[DFT-PBEsol] K₂BrF (No. 123) (remark: doubtful: the cell and its end members may not have kept one structure): energy of mixing from KF and KBr in the Fm-3m structure = 163.3 meV/atom